Calculated properties

Task: estimate the HSE result for the Ge–Ge complex (Ge_Y–Ge_Y) in C-type O3Y2 (remark: some electrons of Ge_Y–Ge_Y(-4) may be the host's own; the host may rearrange around Ge_Y–Ge_Y(-4)).
Answer: net spin moment (charge -4) 0 μB

Q: What does HSE give for P on C's site next to interstitial O in 4H-SiC (P63mc)?
A: The net spin moment (charge -1) is 0 μB.